DFT results

Calculations on the trigonal BaMg₂Sb₂(101̄1) surface in #164 (outermost layer Mg, subsurface Sb, from the bulk band edges) with HSE06 yield a surface ionization potential of 3.94 eV.
Calculations on the orthorhombic AgHg₂BS₄(010) surface in #31 (outermost layer S, subsurface Ag, from the bulk band edges) with HSE06 yield a surface ionization potential of 6.68 eV.